half-Heusler ZrCoAs | DFT (r2SCAN) | mean on-site force constant Φii of Zr: 223 N/m | mean on-site force constant Φii of Co: 172 N/m | mean on-site force constant Φii of As: 174 N/m
Zn4HfSnO8 (P2/m), neutral O vacancy (next to 2 Hf and 2 Zn), 28-atom cell | DFT-LDA | calculated largest gap near EF: 1.357 eV | calculated E_gap (HOMO-LUMO): 1.357 eV